Computed values

[HSE06] sinoite (disilicon dinitride oxide), carbon-on-nitrogen substitution next to a boron-on-silicon substitution (remark: B_Si–C_N can rearrange into a lower defect; shallow levels aren't counted): lower limit of the stable charge-state range = -2 e
[HSE06] Cd₂MgTe₃ (331̄) surface [Cc, no. 9], top layer Cd2MgTe3, then Cd2MgTe3, from the bulk band edges: conduction band minimum below the vacuum level = 3.83 eV
[r²SCAN+rVV10] monolayer GaTe on ZrSiSe: work of adhesion W_adh for rigid separation = 0.280 J m-2, interlayer distance = 3.40 Å, work function Φ of the contact = 4.91 eV, change in vacuum level upon adsorption of the 2D material = -0.0640 eV
[r2SCAN] Zn₂Pt₉Pd [P4/mmm, no. 123]: unscreened intraband plasma energy = 4.71 eV, lowest principal unscreened plasma frequency = 4.36 eV, localised surface plasmon Q factor (−ε1/ε2) for 633 nm light = 0.84, solar absorptance at zero transmittance = 26 %, fraction of daylight transmitted by a 10-nm-thick film = 20 %, hyperbolic bandwidth = 0.00 eV
[r2SCAN] ZnY₄Se₃ [Pm3̄m, no. 221]: unscreened intraband plasma energy = 2.77 eV, lowest-energy plasmon = 15.04 eV, localised surface plasmon Q factor (−ε1/ε2) for 633 nm light = 0.16, solar absorptance at zero transmittance = 52 %, fraction of daylight transmitted by a 10-nm-thick film = 59 %, mean interband ε″ (800–2500 nm) = 23
[HSE06] NbS₂F₂ [P1̄, no. 2]: ion-clamped dielectric constant = 4.25, index of refraction = 2.06, linear birefringence = 0.160, reflectivity below the band gap = 0.120, high-frequency polarizability α∞ = 10.3 Å³ per formula unit
[r2SCAN] PdCoCaGe₂ [I4̄m2, no. 119]: magnetic moment = 0.00 μB per atom
[r2SCAN] ReMgF₆ [R3̄, no. 148]: effective valence band density of states (300 K) = 1.1e+21 per cm³, splitting between the top valence band and the next same-spin band = 0.00 eV
[r²SCAN+SOC] C₈H₁₂BrNO₃ [P1, no. 1]: valence-band spin-splitting energy = 0.00 meV, spin splitting of the conduction band = 0.00 meV
[r²SCAN+SOC] Sr2Sb [I4/mmm] (remark: The undoped crystal's own electrons and holes change the coefficient by 10 μV/K or more up to 10²⁰ per cm³ at 300 K, up to 10²¹ at 600 K and up to 10²¹ at 900 K, and the second set's often at heavier doping and lower temperature too. Those values, of which some even have their sign reversed, hang on the overlap, and on giving electrons and holes the same relaxation time. r2SCAN can close a real gap): intrinsic thermopower at 300 K = 3 μV/K, intrinsic thermopower at 600 K = -1 μV/K, intrinsic thermopower at 900 K = -12 μV/K
[r²SCAN0] RbY(TeO3)2 [Pnma], on the r2SCAN structure: calculated direct band gap = 5.24 eV
[r²SCAN+rVV10] Hf₀.₄₈₆Zr₀.₅₁₄S₂ [P3̄m1, no. 164], chemically disordered alloy: formation energy per atom = -1.80 eV atom⁻¹
[r2SCAN] AuAsO₄ [I4̄, no. 82]: stiffness coefficient c16 = -7.3 GPa
[r2SCAN] AgMg₄Sc₅ [P4/mmm, no. 123]: shear modulus μ = 31.7 GPa, elastic modulus (E) = 80.1 GPa, Poisson's coefficient ν = 0.26, ρ = 3.17 g/cm^3, bulk modulus of elasticity = 56.3 GPa, elastic anisotropy index Aᵁ = 2.8
[HSE06] ZrO2 [C2/m]: ion-clamped dielectric constant = 3.74, wavenumber of the lowest optical phonon at the Γ point = 101 cm-1, highest optical phonon frequency for q → 0 including the nonanalytic term = 970 cm-1; vs experiment: ZrO2 (phase not stated): electronic permittivity = 4.8 (from refractive index squared)
[r2SCAN] copper(I) vanadate (101) surface [I4̄2m, no. 121] (remark: perhaps lowered by a distortion): surface formation energy = 0.49 J m-2
[HSE06] scandium aluminate [P2₁/m, no. 11]: calculated bandgap = 6.78 eV
[r²SCAN with HSE06 band edges] ScNi on InP(001) (remark: this method failed its lab check): n-type SBH = 0.06 eV, p-type SBH = 1.28 eV
[r²SCAN+rVV10] amorphous Ti₀.₆₂Ge₀.₂₇Zr₀.₁₁O₂ (remark: a learned potential made the glass; this method failed its lab check; its conductivities tend to be low): kAF (T = 300 K) = 1.05 W/(m K), thermal diffusivity at 300 K = 0.416 mm²/s
[r2SCAN] Bi₃ZnZr₅ [P6₃/mcm, no. 193]: interband part of Im ε(ω) at a photon energy of 3 eV = 14, interband part of Im ε(ω) at a photon energy of 5 eV = 14
[r2SCAN] CaPd2In [Fm-3m]: nearest-neighbour Ca–Pd distance = 2.91 Å, nearest-neighbour Pd–In distance = 2.91 Å
[r2SCAN] CsAsBrF₃ [P1̄, no. 2]: effective mass of holes in a direction inclined at 2° to [11̄0] = 3.7 m_0, effective mass of holes in a direction inclined at 33° to [110] = 12 m_0, hole effective mass at 11° from the c* axis = 41 m_0
[G0W0+BSE] BaBO3 [P1], at 1.5 GPa: ground-state direct-exciton binding energy = 3.174 eV, n(589 nm) with excitonic effects = 1.778
[HSE06] In0.111Al0.889As [F-43m], random alloy: calculated energy gap including spin-orbit interaction = 1.98 eV, calculated direct band gap = 2.60 eV, calculated bowing parameter b of the energy gap = 0.12 eV
[r2SCAN] GaIn₂AuBa [I4mm, no. 107]: interband part of Im ε(ω) at a photon energy of 0.5 eV = 19, interband part of Im ε(ω) at a photon energy of 0.75 eV = 19, interband part of Im ε(ω) at a photon energy of 1 eV = 21, interband part of Im ε(ω) at a photon energy of 1.25 eV = 23, interband part of Im ε(ω) at a photon energy of 1.5 eV = 27, interband part of Im ε(ω) at a photon energy of 2 eV = 18
[r2SCAN] In₂Zn₃Ag₈ [P2/m, no. 10]: interband part of Im ε(ω) at a photon energy of 3 eV = 5.9, interband part of Im ε(ω) at a photon energy of 5 eV = 3.0
[r2SCAN] C [Fd-3m], N on C's site next to O on C's site: complex binding energy for N_C (q = +1) + O_C (q = 0) -> (N_C-O_C) (q = +1) (energy released on pairing) = 3.08 eV, complex binding energy for N_C (q = 0) + O_C (q = 0) -> (N_C-O_C) (q = 0) (energy released on pairing) = 4.07 eV, complex binding energy for N_C (q = 0) + O_C (q = -1) -> (N_C-O_C) (q = -1) (energy released on pairing) = 3.82 eV
[r2SCAN] Cu₄Ge [I4/m, no. 87]: nearest-neighbour Cu–Ge distance = 2.52 Å
[r2SCAN] Al_(Ge,Si) at the NiSi₀.₅Ge₀.₅(101̄)/Si₀.₅Ge₀.₅(111) interface, 1.88·10¹⁴ at./cm² (remark: a nearly equal site gives another shift; an idealized interface; this method failed its lab check): electron barrier height = 0.38 eV, barrier height for hole injection from the contact = 0.22 eV
[r2SCAN] GaLuO [R3̄m, no. 166]: magnetic moment = 0.00 μB per atom
[r2SCAN] Mn11Si5 [Pm-3m]: magnetic moment = 0.06 μB per atom
[HSE06] Ag₂GdPrO₄ [P3̄m1, no. 164] (remark: 4f levels left out): calculated direct band gap = 3.92 eV